Calculated properties

## KMgP3O9 (No. 188)
DFT (r2SCAN) results
peak center of the strongest Raman line: 1188 cm⁻¹
area percentage of the strongest Raman peak: 29
differential Raman cross section per unit volume of the strongest line: 37 ×10⁻⁹ per cm per sr
spectrally integrated Raman efficiency (all bands): 130 ×10⁻⁹ per cm per sr
Tr(ε∞)/3: 2.34

## ordered Mg0.25Zn0.75S (No. 121)
DFT (r2SCAN) results
peak center of the strongest Raman line: 130 cm⁻¹
area percentage of the strongest Raman peak: 34
differential Raman cross section per unit volume of the strongest line: 19 ×10⁻⁹ per cm per sr
spectrally integrated Raman efficiency (all bands): 56 ×10⁻⁹ per cm per sr
Tr(ε∞)/3: 4.95

## ordered Mg0.5Hg0.5Te (No. 115)
r²SCAN+rVV10 and r²SCAN results
peak center of the strongest Raman line: 126 cm⁻¹
area percentage of the strongest Raman peak: 62
differential Raman cross section per unit volume of the strongest line: 1100 ×10⁻⁹ per cm per sr
spectrally integrated Raman efficiency (all bands): 1700 ×10⁻⁹ per cm per sr
Tr(ε∞)/3: 7.91

## PbIBr (Pnma)
r²SCAN+rVV10 and r²SCAN results
peak center of the strongest Raman line: 57 cm⁻¹
area percentage of the strongest Raman peak: 40
differential Raman cross section per unit volume of the strongest line: 2700 ×10⁻⁹ per cm per sr
spectrally integrated Raman efficiency (all bands): 6900 ×10⁻⁹ per cm per sr
Tr(ε∞)/3: 6.44

## CsSnF3 (Pnma)
DFT (r2SCAN) results
peak center of the strongest Raman line: 52 cm⁻¹
area percentage of the strongest Raman peak: 16
differential Raman cross section per unit volume of the strongest line: 35 ×10⁻⁹ per cm per sr
spectrally integrated Raman efficiency (all bands): 220 ×10⁻⁹ per cm per sr
Tr(ε∞)/3: 2.69

## AsS2 (No. 5)
r²SCAN+rVV10 and r²SCAN results
peak center of the strongest Raman line: 161 cm⁻¹
area percentage of the strongest Raman peak: 21
differential Raman cross section per unit volume of the strongest line: 3900 ×10⁻⁹ per cm per sr
spectrally integrated Raman efficiency (all bands): 19000 ×10⁻⁹ per cm per sr
Tr(ε∞)/3: 7.21

## Ca2Bi10O17 (No. 1)
r²SCAN+rVV10 and r²SCAN results
peak center of the strongest Raman line: 100 cm⁻¹
area percentage of the strongest Raman peak: 8
differential Raman cross section per unit volume of the strongest line: 310 ×10⁻⁹ per cm per sr
spectrally integrated Raman efficiency (all bands): 3700 ×10⁻⁹ per cm per sr
Tr(ε∞)/3: 5.40

## ferroelectric orthorhombic hafnium(IV) oxide
DFT (r2SCAN) results
peak center of the strongest Raman line: 380 cm⁻¹
area percentage of the strongest Raman peak: 11
differential Raman cross section per unit volume of the strongest line: 52 ×10⁻⁹ per cm per sr
spectrally integrated Raman efficiency (all bands): 490 ×10⁻⁹ per cm per sr
Tr(ε∞)/3: 4.70
experiment: HfO2 (phase not stated): electronic permittivity 4 (refractive index squared)